{"compound": "monoclinic ZrO2", "space_group": "P21/c, No. 14", "system": "magnesium dopant on a zirconium site", "method": "HSE06", "(0/−2) defect level above the top of the valence band [eV]": 1.36, "(0/−2) defect level below the bottom of the conduction band [eV]": 3.85}
{"compound": "rhombohedral Al2(CN2)3", "space_group": "R-3c, No. 167", "system": "titanium dopant on an aluminum site", "method": "HSE06", "(+1/0) defect level above the top of the valence band [eV]": 1.86, "(+1/0) defect level below the bottom of the conduction band [eV]": 2.32, "(0/−1) defect level above the top of the valence band [eV]": 3.88, "(0/−1) defect level below the bottom of the conduction band [eV]": 0.29}
{"compound": "hexagonal Bi2Ge3O9", "space_group": "P63/m, No. 176", "system": "fluorine dopant on an oxygen site, site 12i at 0.08 0.65 0.6", "method": "HSE06", "(+1/−1) defect level above the top of the valence band [eV]": 3.08, "(+1/−1) defect level below the bottom of the conduction band [eV]": 1.45}
{"compound": "wurtzite CdSe", "space_group": "P63mc, No. 186", "system": "antisite selenium on the cadmium sublattice", "method": "DD-RSH-CAM", "remark": "further charges may be stable", "(+2/+1) defect level above the top of the valence band [eV]": 0.45, "(+2/+1) defect level below the bottom of the conduction band [eV]": 1.65, "(+1/0) defect level above the top of the valence band [eV]": 0.72, "(+1/0) defect level below the bottom of the conduction band [eV]": 1.38, "(0/−2) defect level above the top of the valence band [eV]": 2.06, "(0/−2) defect level below the bottom of the conduction band [eV]": 0.05}
{"compound": "sulvanite Cu3NbTe4", "space_group": "P-43m, No. 215", "system": "vanadium dopant on a niobium site", "method": "r²SCAN+rVV10 with HSE06 band edges", "(0/−1) defect level above the top of the valence band [eV]": 1.32, "(0/−1) defect level below the bottom of the conduction band [eV]": 0.20}
{"compound": "PdSeO3", "space_group": "C2/m", "system": "Fe on Pd's site", "method": "r²SCAN+rVV10 with HSE06 band edges", "(+1/0) defect level above the top of the valence band [eV]": 0.68, "(+1/0) defect level below the bottom of the conduction band [eV]": 1.52}
{"compound": "tetragonal Ba2TeSe2", "space_group": "I4/mmm, No. 139", "system": "bromine dopant on a selenium site", "method": "r²SCAN+rVV10 with HSE06 band edges", "(+1/0) defect level above the top of the valence band [eV]": 0.95, "(+1/0) defect level below the bottom of the conduction band [eV]": 1.02}
{"compound": "orthorhombic InAsS3", "space_group": "Pnma, No. 62", "system": "magnesium dopant on an indium site", "method": "DD-RSH-CAM", "(+1/−1) defect level above the top of the valence band [eV]": 0.92, "(+1/−1) defect level below the bottom of the conduction band [eV]": 0.95}
{"compound": "orthorhombic LiNb6Cl19", "space_group": "Pmma, No. 51", "system": "oxygen dopant on a chlorine site, site 4j at 0.05 0.5 0.34", "method": "r²SCAN+rVV10 with HSE06 band edges", "(+1/0) defect level above the top of the valence band [eV]": 0.27, "(+1/0) defect level below the bottom of the conduction band [eV]": 1.42, "(0/−1) defect level above the top of the valence band [eV]": 1.12, "(0/−1) defect level below the bottom of the conduction band [eV]": 0.56}
{"compound": "KDyS2", "space_group": "R-3m", "system": "S vacancy", "method": "HSE06", "remark": "further charges may be stable; 4f levels left out", "(+2/+1) defect level above the top of the valence band [eV]": 1.99, "(+2/+1) defect level below the bottom of the conduction band [eV]": 1.23, "(+1/0) defect level above the top of the valence band [eV]": 2.86, "(+1/0) defect level below the bottom of the conduction band [eV]": 0.36}
{"compound": "wurtzite GaN", "space_group": "P63mc, No. 186", "system": "calcium dopant on a gallium site paired with a cadmium dopant on a gallium site", "method": "HSE06", "(+1/0) defect level above the top of the valence band [eV]": 0.03, "(+1/0) defect level below the bottom of the conduction band [eV]": 3.16, "(0/−1) defect level above the top of the valence band [eV]": 0.40, "(0/−1) defect level below the bottom of the conduction band [eV]": 2.79, "(−1/−2) defect level above the top of the valence band [eV]": 1.31, "(−1/−2) defect level below the bottom of the conduction band [eV]": 1.88}
{"compound": "BaZn3Sn4O12", "space_group": "Im-3", "system": "Sn vacancy", "method": "HSE06", "remark": "further charges may be stable", "(0/−4) defect level above the top of the valence band [eV]": 1.83, "(0/−4) defect level below the bottom of the conduction band [eV]": 1.12}
{"compound": "orthorhombic BeSeO3·H2O", "space_group": "P212121, No. 19", "system": "interstitial lithium atom", "method": "r²SCAN with HSE06 band edges", "remark": "further charges may be stable", "(+1/0) defect level above the top of the valence band [eV]": 3.71, "(+1/0) defect level below the bottom of the conduction band [eV]": 2.87}
{"compound": "rhombohedral InAlAs2", "space_group": "R3m, No. 160", "system": "silicon dopant on an aluminum site", "method": "r²SCAN+rVV10 with HSE06 band edges", "(+1/0) defect level above the top of the valence band [eV]": 1.37, "(+1/0) defect level below the bottom of the conduction band [eV]": 0.01}
{"compound": "SrCaF4", "space_group": "R-3m", "system": "interstitial H", "method": "HSE06", "(+1/−1) defect level above the top of the valence band [eV]": 6.03, "(+1/−1) defect level below the bottom of the conduction band [eV]": 3.01}
{"compound": "diamond-cubic Ge", "system": "substitutional indium paired with substitutional indium", "method": "r²SCAN", "(0/−1) defect level above the top of the valence band [eV]": 0.13, "(−1/−2) defect level above the top of the valence band [eV]": 0.43}